orthorhombic MnV5Co8Ga2 (Amm2, No. 38) | DFT-PBEsol (remark: doubtful: it relaxed to a cell whose proportions differ from the given one's by over 8%) | cell volume V 368.3 Å³ | number of formula units Z 2
orthorhombic MnFe3B (Pmmn, No. 59) | DFT-r2SCAN | unit cell volume (Z = 4) 208.0 Å³
Pb2ZrTiO6 (P4mm) | SevenNet-0 (machine-learned potential) | unit-cell volume (10 atoms) 143.7 Å³
tetragonal La2Sb (I4/mmm, No. 139) | DFT-PBE | volume of the conventional unit cell (Z = 4) 395.3 Å³
trigonal NaInSe2 (P-3m1, No. 164) | PET-OMat-S (machine-learned potential) | unit cell volume (Z = 1) 100.5 Å³
orthorhombic V12WAl3 (Pmmm, No. 47) | DFT-r2SCAN | cell volume (Z = 1) 220.3 Å³
cubic BF2 (Fm-3m, No. 225) | rev-vdW-DF2 | cell volume V (12 atoms) 110.5 Å³ | volume per atom 9.206 Å³
orthorhombic ScMg3Pd2 (Pmc2_1, No. 26) | DFT-r2SCAN | cell volume (Z = 2) 225.6 Å³
rhombohedral Lu2Cu6ScIn3O12 (R-3, No. 148) | r2SCAN+U | unit-cell volume (hexagonal axes, Z = 6) 1989 Å³
orthorhombic Fe2NiSn3 (Cmmm, No. 65) | PET-OMat-S (machine-learned potential) | volume of the unit cell (Z = 2) 212.9 Å³
tetragonal MgInRhO4 (P4_122, No. 91) | DFT-r2SCAN | cell volume (Z = 4) 326.2 Å³ | volume per atom 11.65 Å³
monoclinic SrCaMgTe3 (C2/c, No. 15) | DFT-r2SCAN | cell volume V 773.4 Å³ | number of atoms in the cell 24
rhombohedral Ge3Sb4Te3 (R3m, No. 160) | r2SCAN+rVV10 | conventional cell volume (hexagonal axes, 30 atoms) 870.9 Å³
triclinic Ca2Ti3PbO10 (P-1, No. 2) | DFT-PBEsol | cell volume (Z = 1) 208.3 Å³
monoclinic IrAgS4 (P2/m, No. 10) | PBE0 | cell volume (6 atoms) 112.5 Å³
hexagonal ScTaCo6B4 (P6/mmm, No. 191) | DFT-r2SCAN | unit cell volume (12 atoms) 118.0 Å³
CdHg4SeS2Te2 (Cm) | Stillinger-Weber (force field) | volume of the unit cell 577.6 Å³ | number of atoms in the cell 20 | volume per atom 28.88 Å³
cubic NaTaO3 (Pm-3m, No. 221) | PET-MAD-S 1.6 (machine-learned potential) | unit cell volume 61.45 Å³ | number of atoms in the cell 5
MoRu (Pm-3m) | PET-OMat-S (machine-learned potential) | unit cell volume (2 atoms) 30.10 Å³
tetragonal ZrAgSi2 (P4/nmm, No. 129) | DFT-PBEsol | volume of the unit cell 132.3 Å³ | number of atoms in the cell 8
tetradymite Bi2Te2S | rev-vdW-DF2 | unit cell volume (hexagonal axes) 474.7 Å³ | number of atoms in the cell 15
tetragonal Ta4B3 (I4_1/amd, No. 141) | DFT-r2SCAN | unit-cell volume (Z = 8) 684.9 Å³
rhombohedral Tl4AsF (R-3m, No. 166) | DFT-PBEsol | volume of the unit cell (hexagonal axes) 458.7 Å³ | number of atoms in the cell 18 | volume per atom 25.48 Å³
rock-salt ScP | DFT-r2SCAN | cell volume (8 atoms) 150.4 Å³